GdRuO₄ in #15 by r2SCAN -> mean force-constant self-term for Gd 199 N/m, mean force-constant self-term for Ru 539 N/m, mean force-constant self-term for O 201 N/m
orthorhombic perovskite CaCoO₃ by r²SCAN+U -> largest spin magnetic moment in an atom-centered sphere 2.27 μB, min E(other magnetic orders) − min E(altermagnetic orders) -32 meV per magnetic atom
Hf₈NiCu₃ in #123 by PET-OMat-S (machine-learned potential) -> arithmetic mean of the Voigt and Reuss shear moduli 50.75 GPa, isotropic Young's modulus in the Voigt–Reuss–Hill (VRH) scheme 133.5 GPa, single-crystal elastic constant C11 189.9 GPa, single-crystal elastic constant C12 71.59 GPa, single-crystal elastic constant C13 98.48 GPa, single-crystal elastic constant C33 164.8 GPa
wurtzite CdS in P63mc, at 300 K by r²SCAN+rVV10 -> lattice thermal conductivity along the a axis 10 W/mK, lattice thermal conductivity κl in the b direction 10 W/mK, lattice thermal conductivity along the c axis 11 W/mK; vs experiment: thermal conductivity 14 W/(m K) (greenockite, in the basal plane), thermal conductivity 16 W/(m K) (greenockite, along c)
ordered In₀.₂Al₀.₈As₀.₄Sb₀.₆ in #8, -2% uniaxial strain along [010] by PBEsol -> strain energy Es 2.828 meV/atom, σ (uniaxial, tension positive) -1.672 GPa
InF3 in R-3c, (01-12) surface, ending in half a plane of F over F and In by r2SCAN -> shift of the outer F atoms toward the vacuum, relative to the slab midplane -0.09 Å
ZrSi₂ (001)/Gd₂O₃ (110) stack by r²SCAN+rVV10 -> d_min (film–substrate) 1.78 Å, potential step due to the interface dipole 2.61 eV
Rb₆Br₂Cl₃F in #12 by r²SCAN+rVV10 -> electric field gradient (EFG) Vzz at bromine nuclei 1.19 ×10²¹ V/m², ηQ(Br) 0.04, Br quadrupolar coupling constant CQ (absolute value) 8.88 MHz, maximum bromine nuclear quadrupole resonance (NQR) frequency 4.44 MHz, electric field gradient (EFG) Vzz at fluorine nuclei -0.55 ×10²¹ V/m², ηQ(F) 0.94
Tb₆RhBr₁₀ in #2 by r²SCAN+rVV10 -> electric field gradient (EFG) Vzz at rhodium nuclei 20.0 ×10²¹ V/m², ηQ(Rh) 0.12
NiP₂ in #58 by r2SCAN -> formation energy from the elements -0.44 eV atom⁻¹; vs experiment: NiP2 (C2/c): formation enthalpy -30.9 kcal/mol (298 K)
WReS₂Te₂ in #8 by HISS -> computed band gap 0.00 eV
MgNb₂S₄ in #58 by r2SCAN -> E_above_hull 0.0 meV/atom, cohesive energy of the solid 5.22 eV atom⁻¹, ρ 4.44 g/cm^3
CsAu₂F₇ in #15 by r2SCAN -> formation energy from the elements -1.65 eV atom⁻¹
CaGaO(BO₃) in #37, Ga-on-Ca antisite defect, in the growth that favours it most by r²SCAN with HSE06 band edges -> E_f(q = +1, EF = E_VBM) -2.00 eV, E_f(q = 0, EF = E_VBM) 2.47 eV, E_f(q = -1, EF = E_VBM) 6.32 eV
NiGa2 in P4/mmm by LDA -> DOS within ~0.2 eV of EF 0.462 states/eV per atom, avg. Fermi velocity vF 6.966 10⁵ m/s
CuAu(101) on NbC(001) (rock salt structure) by r²SCAN+rVV10 -> interfacial work of separation 2.10 J/m², effective work of adhesion min(W_sep, 2γ_metal) 2.10 J/m², equilibrium contact angle 61 deg, interfacial spacing d 2.37 Å
V₄CoAg in #123, on the lattice of Ti4CoAg by SevenNet-l3i5 (machine-learned potential) -> lowest q = 0 optical phonon frequency ν_opt (minus sign if imaginary) 60.82 cm^-1
KLiCd₃O₄ in #8 by r²SCAN + spin-orbit coupling -> r2SCAN-calculated gap including spin-orbit effects 1.14 eV
Ag₅TeO₄ in #12 by r2SCAN -> 450 nm reflectance 21 %, 550 nm reflectance 25 %, 633 nm reflectance 39 %, 650 nm reflectance 42 %
Ta4PdIr11 in Amm2, close pair by r2SCAN -> DOS within ~0.4 eV of EF 0.369 states/eV per atom
Mg₄Ta₂O₉ (0001)/La₂SiO₅ (010) stack by r²SCAN+rVV10 -> interfacial work of separation 1.15 J/m², d_min (film–substrate) 1.87 Å, potential step due to the interface dipole -0.29 eV
Zr₅SiSb₃ in #193 by PBEsol + spin-orbit coupling -> energy of the highest-frequency phonon mode 47 meV
theta-Al2O3 in C2/m by r²SCAN+rVV10 -> κL along the highest-κ direction at 300 K (r2SCAN, BTE) 53.54 W/mK
ScPtNi₂ in #123, at 10 GPa by PBEsol -> lowest q = 0 optical phonon frequency ν_opt (minus sign if imaginary) 173.1 cm^-1
KIn₂NpI₆ in #146 by r²SCAN+rVV10 -> E_above_hull 64 meV/atom, cohesive energy of the solid 3.04 eV atom⁻¹, ρ 4.60 g/cm^3, DFT+SOC formation energy -1.017 eV atom⁻¹
W₄Mo₄Cr in #69 by r2SCAN -> ε2 at 3 eV excluding the intraband (Drude) term 20, ε2 at 5 eV excluding the intraband (Drude) term 25
Cs2HgAlBr5 in I4mm by r²SCAN+rVV10 -> average net Bader charge per Cs atom 0.85 e, average net Bader charge per Hg atom -0.01 e, average net Bader charge per Al atom 2.34 e, average net Bader charge per Br atom -0.80 e
La₂WN₄ in #70 by r2SCAN -> splitting of the top two valence bands 0.00 eV
Ba₂PbSnSe₃S in #6, -1% uniaxial strain along [001] by PET-OMat-S (machine-learned potential) -> average volume per atom 32.6 Å³/atom
GaTeCl in #58, N-on-Te substitution by HSE06 (remark: further charges may be stable) -> (0/-1) defect level above the top of the valence band 0.53 eV, (0/-1) defect level below the bottom of the conduction band 2.50 eV
Ag2ZrTeO6 in Fm-3m by r2SCAN -> formation energy from the elements -1.56 eV atom⁻¹
NiSi/Si (110), with segregated As by r2SCAN -> interfacial energy 1.24 J/m²